SiSe2 (I4/mcm), holes by r2SCAN + spin-orbit coupling → Seebeck coefficient at 300 K (doping 1e+18 per cm³) 550 μV/K, Seebeck coefficient at 300 K (doping 1e+19 per cm³) 353 μV/K, Seebeck coefficient at 300 K (doping 1e+20 per cm³) 169 μV/K, Seebeck coefficient at 300 K (doping 1e+21 per cm³) 58 μV/K
BiSb3S6 (P21/m), electrons by r2SCAN + spin-orbit coupling (remark: The undoped crystal's own electrons and holes change the coefficient by 10 μV/K or more up to 10¹⁸ per cm³ at 900 K, and the second set's often at heavier doping and lower temperature too. Those values hang on the gap, and on giving electrons and holes the same relaxation time. r2SCAN usually makes a gap too narrow. HSE06 gives these bands a gap of 1.24 eV) → Seebeck coefficient at 300 K (doping 1e+18 per cm³) -429 μV/K, Seebeck coefficient at 300 K (doping 1e+19 per cm³) -235 μV/K, Seebeck coefficient at 300 K (doping 1e+20 per cm³) -76 μV/K
Sr2CrN3 (P-1, No. 2), n-type carriers by HSE06 + spin-orbit coupling → Seebeck coefficient at 300 K (doping 1e+18 per cm³) -575 μV/K, Seebeck coefficient at 300 K (doping 1e+19 per cm³) -378 μV/K, Seebeck coefficient at 300 K (doping 1e+20 per cm³) -192 μV/K, Seebeck coefficient at 300 K (doping 1e+21 per cm³) -59 μV/K
Rh3InPbS2 (R-3m), electrons by r2SCAN + spin-orbit coupling (remark: The undoped crystal's own electrons and holes change the coefficient by 10 μV/K or more up to 10²¹ per cm³ at 300 K, up to 10²¹ at 600 K and up to 10²¹ at 900 K, and the second set's often at heavier doping and lower temperature too. Those values hang on the overlap, and on giving electrons and holes the same relaxation time. r2SCAN can close a real gap. HSE06 gives these bands no gap) → Seebeck coefficient at 300 K (doping 1e+18 per cm³) -15 μV/K, Seebeck coefficient at 300 K (doping 1e+19 per cm³) -15 μV/K, Seebeck coefficient at 300 K (doping 1e+20 per cm³) -16 μV/K, Seebeck coefficient at 300 K (doping 1e+21 per cm³) -16 μV/K
NaCl-type barium oxide, n-type carriers by HSE06 + spin-orbit coupling → Seebeck coefficient at 300 K (doping 1e+18 per cm³) -513 μV/K, Seebeck coefficient at 300 K (doping 1e+19 per cm³) -316 μV/K, Seebeck coefficient at 300 K (doping 1e+20 per cm³) -137 μV/K, Seebeck coefficient at 300 K (doping 1e+21 per cm³) -35 μV/K
InBr3 (C2/m), electrons by HSE06 + spin-orbit coupling → Seebeck coefficient at 300 K (doping 1e+18 per cm³) -372 μV/K, Seebeck coefficient at 300 K (doping 1e+19 per cm³) -189 μV/K, Seebeck coefficient at 300 K (doping 1e+20 per cm³) -100 μV/K, Seebeck coefficient at 300 K (doping 1e+21 per cm³) -49 μV/K
Y2ScIn3Te6 (C2/m, No. 12), holes by r2SCAN + spin-orbit coupling (remark: The undoped crystal's own electrons and holes change the coefficient by 10 μV/K or more up to 10¹⁹ per cm³ at 300 K, up to 10¹⁹ at 600 K and up to 10²⁰ at 900 K, and the second set's often at heavier doping and lower temperature too. Those values, of which some even have their sign reversed, hang on the overlap, and on giving electrons and holes the same relaxation time. r2SCAN can close a real gap. HSE06 gives these bands no gap) → Seebeck coefficient at 300 K (doping 1e+18 per cm³) -31 μV/K, Seebeck coefficient at 300 K (doping 1e+19 per cm³) -21 μV/K, Seebeck coefficient at 300 K (doping 1e+20 per cm³) 25 μV/K
Ba2Sn3O8 (C2/m, No. 12), n-type carriers by HSE06 + spin-orbit coupling → Seebeck coefficient at 300 K (doping 1e+18 per cm³) -369 μV/K, Seebeck coefficient at 300 K (doping 1e+19 per cm³) -182 μV/K, Seebeck coefficient at 300 K (doping 1e+20 per cm³) -53 μV/K
Al2BiSb (I-42d, No. 122), holes by HSE06 + spin-orbit coupling → Seebeck coefficient at 300 K (doping 1e+18 per cm³) 411 μV/K, Seebeck coefficient at 300 K (doping 1e+19 per cm³) 221 μV/K, Seebeck coefficient at 300 K (doping 1e+20 per cm³) 74 μV/K
Li4(OH)3Cl (P2_1/m, No. 11), n-type carriers by HSE06 + spin-orbit coupling → Seebeck coefficient at 300 K (doping 1e+18 per cm³) -430 μV/K, Seebeck coefficient at 300 K (doping 1e+19 per cm³) -237 μV/K, Seebeck coefficient at 300 K (doping 1e+20 per cm³) -82 μV/K
Ca2ZnMoO6 (P2_1/c, No. 14), holes by HSE06 + spin-orbit coupling → Seebeck coefficient at 300 K (doping 1e+18 per cm³) 745 μV/K, Seebeck coefficient at 300 K (doping 1e+19 per cm³) 548 μV/K, Seebeck coefficient at 300 K (doping 1e+20 per cm³) 360 μV/K, Seebeck coefficient at 300 K (doping 1e+21 per cm³) 197 μV/K
Al2Si4O10(O2) (P-1, No. 2), n-type carriers by HSE06 + spin-orbit coupling (remark: The electrons are so heavy that they may hop rather than move in bands, which the calculation assumes) → Seebeck coefficient at 300 K (doping 1e+18 per cm³) -643 μV/K, Seebeck coefficient at 300 K (doping 1e+19 per cm³) -445 μV/K, Seebeck coefficient at 300 K (doping 1e+20 per cm³) -250 μV/K, Seebeck coefficient at 300 K (doping 1e+21 per cm³) -74 μV/K
Cs2Pt3S4 (Fmmm, No. 69), holes by HSE06 + spin-orbit coupling → Seebeck coefficient at 300 K (doping 1e+18 per cm³) 543 μV/K, Seebeck coefficient at 300 K (doping 1e+19 per cm³) 348 μV/K, Seebeck coefficient at 300 K (doping 1e+20 per cm³) 176 μV/K, Seebeck coefficient at 300 K (doping 1e+21 per cm³) 82 μV/K
Ag2In2SiS6 (Cc, No. 9), n-type carriers by HSE06 + spin-orbit coupling → Seebeck coefficient at 300 K (doping 1e+18 per cm³) -317 μV/K, Seebeck coefficient at 300 K (doping 1e+19 per cm³) -139 μV/K, Seebeck coefficient at 300 K (doping 1e+20 per cm³) -38 μV/K
strontium hydroxychloride (P6_3mc, No. 186), n-type carriers by r2SCAN + spin-orbit coupling → Seebeck coefficient at 300 K (doping 1e+18 per cm³) -383 μV/K, Seebeck coefficient at 300 K (doping 1e+19 per cm³) -194 μV/K, Seebeck coefficient at 300 K (doping 1e+20 per cm³) -56 μV/K
ordered BeSe0.5S0.5 (P-4m2, No. 115), holes by HSE06 + spin-orbit coupling → Seebeck coefficient at 300 K (doping 1e+18 per cm³) 448 μV/K, Seebeck coefficient at 300 K (doping 1e+19 per cm³) 265 μV/K, Seebeck coefficient at 300 K (doping 1e+20 per cm³) 133 μV/K, Seebeck coefficient at 300 K (doping 1e+21 per cm³) 48 μV/K